Simulation summary

At the r²SCAN+D4 level, Ta3Te2 (P-4m2, no. 115) shows a conventional cell volume (Z = 1) of 121.6 Å³.

According to r²SCAN-L, KNbO3 (Amm2) has a conventional cell volume (10 atoms) of 130.5 Å³.

According to DFT-r2SCAN, Ta3Te4 (P63/m) has a conventional cell volume of 366.1 Å³, a number of atoms in the cell of 14 and a volume per atom of 26.15 Å³.

At the DFT-r2SCAN level, SnSiGe5C (Pm) shows a conventional cell volume of 164.9 Å³ and a number of atoms in the cell of 8.